Calculated properties

We ran r²SCAN on Sr2RhPd3Ga4 (P-4m2) and found that its gallium 4p occupation number per atom is 2.2 and its E_F-referenced center of mass of the occupied Ga 4p partial DOS is -2.81 eV.
We ran r²SCAN on ZrMnGa5 (P4/mmm) and found that its gallium 4p occupation number per atom is 2.1 and its E_F-referenced center of mass of the occupied Ga 4p partial DOS is -3.80 eV.
When Zr2NbGa2 (P4/mbm) is calculated with r²SCAN, the zirconium 4d occupation number per atom is 3.0, the E_F-referenced center of mass of the occupied Zr 4d partial DOS is -1.53 eV, the niobium 4d occupation number per atom is 4.1, the E_F-referenced center of mass of the occupied Nb 4d partial DOS is -1.31 eV, the gallium 4s occupation number per atom is 1.1 and the E_F-referenced center of mass of the occupied Ga 4s partial DOS is -6.54 eV.
We ran r²SCAN+rVV10 on C7H8ClNO (P21/c) and found that its nitrogen 2p occupation number per atom is 3.4, its normalized first moment of the occupied N 2p projected density of states about the VBM is -6.73 eV, its chlorine 3p occupation number per atom is 5.7 and its normalized first moment of the occupied Cl 3p projected density of states about the VBM is -0.24 eV.